According to rev-vdW-DF2, MgP2TiTe6 (C2) (remark: not the ground state) has a total magnetic moment of 0.47 μB/formula unit.